{"compound": "θ-Al₂O₃", "space_group": "No. 12", "system": "hydrogen–vacancy complex (Hᵢ–V_Al)", "method": "PBE0", "remark": "v_Al–H_i(-4) may not be converged", "(-2/-4) transition level above the valence band [eV]": 6.69}
{"compound": "Zn₃Al₂Te₆", "space_group": "No. 146", "method": "r2SCAN with spin–orbit coupling", "relaxation-time-normalized electrical conductivity of the undoped crystal parallel to the a axis at 900 K [×10¹⁸ per Ω m s]": 0.00012, "relaxation-time-normalized electrical conductivity of the undoped crystal parallel to the c axis at 900 K [×10¹⁸ per Ω m s]": 0.00010}
{"compound": "V2O5", "space_group": "Pnma", "system": "interstitial O", "method": "hybrid DFT (HSE06)", "(+4/+2) transition level above the valence band [eV]": 0.27, "(+4/+2) transition level below the conduction band [eV]": 3.30, "(+2/0) transition level above the valence band [eV]": 2.36, "(+2/0) transition level below the conduction band [eV]": 1.20}
{"compound": "LiMnSb", "space_group": "No. 129", "method": "DFT (r2SCAN)", "shear elastic modulus [GPa]": 25.2, "Young's modulus E [GPa]": 61.8, "Poisson ratio": 0.23, "ρ_calc [g/cm³]": 4.51, "hydrostatic bulk modulus [GPa]": 37.8, "elastic anisotropy (universal index)": 0.21}
{"compound": "Bi₇Ta₃O₁₈", "space_group": "No. 1", "system": "oxygen vacancy (V_O), on the 1a site, fractional coordinates 0.32, 0.47, 0.93", "method": "r2SCAN with HSE06 band edges", "remark": "further charges may be stable", "(+2/0) transition level above the valence band [eV]": 2.47, "(+2/0) transition level below the conduction band [eV]": 1.19}
{"compound": "KCuO", "space_group": "No. 139", "method": "r2SCAN shifted to the HSE06 gap", "RI (long-wavelength limit)": 1.88, "ε_inf": 3.52, "n(589 nm)": 1.97, "long-wavelength birefringence": 0.124, "optical birefringence at 589 nm": 0.165, "Abbe coefficient": 12}
{"compound": "Mn₃Si", "space_group": "No. 223", "system": "lattice fixed to that of Mo₃Si", "method": "HISS", "remark": "doubtful; without LO-TO splitting", "maximum zone-center phonon frequency (no LO-TO splitting) [cm-1]": 425}
{"compound": "Ir₂Ga₉", "space_group": "No. 7", "method": "DFT (r2SCAN)", "average imaginary part of the interband relative permittivity (800–2500 nm)": 32}
{"compound": "Pd₅Pt₄In₄", "space_group": "No. 87", "method": "DFT (r2SCAN)", "CIELAB lightness": 80, "redness (a*)": 2, "b* value": 5, "metric chroma C*ab": 5}
{"compound": "V₃(PO₄)₂", "space_group": "No. 14", "method": "hybrid DFT (HSE06)", "maximum absolute site-projected moment within V spheres [μB]": 2.31}
{"compound": "Bi₃ScSi₆O₁₈", "space_group": "No. 143", "method": "r2SCANh", "V/N [Å^3/atom]": 13.3}
{"compound": "Y3Se2S", "space_group": "P-3m1", "method": "DFT (r2SCAN)", "interband imaginary permittivity ε″ at 0.5 eV": 39, "interband imaginary permittivity ε″ at 0.75 eV": 12, "interband imaginary permittivity ε″ at 1 eV": 5.4, "interband imaginary permittivity ε″ at 1.25 eV": 3.6, "interband imaginary permittivity ε″ at 1.5 eV": 2.6, "interband imaginary permittivity ε″ at 2 eV": 1.9}
{"compound": "Ti₄InSbN₂", "space_group": "No. 187", "method": "DFT (r2SCAN)", "average Ti Bader charge [e]": 1.44, "average In Bader charge [e]": -0.86, "average Sb Bader charge [e]": -0.96, "average N Bader charge [e]": -1.96}
{"compound": "C₂₂H₃₈N₂O₆S₂", "space_group": "No. 2", "method": "r2SCAN+rVV10", "V/N [Å^3/atom]": 8.5}
{"compound": "FePdPt₂O₆", "space_group": "No. 65", "method": "r2SCAN+U", "second-order elastic constant C11 [GPa]": 351, "second-order elastic constant C12 [GPa]": 157, "second-order elastic constant C13 [GPa]": 126, "second-order elastic constant C22 [GPa]": 363, "second-order elastic constant C23 [GPa]": 153, "second-order elastic constant C33 [GPa]": 355}
{"compound": "RbK2InBi2", "space_group": "Ibam", "method": "r2SCAN+rVV10", "magnetic moment [μB/atom]": 0.00}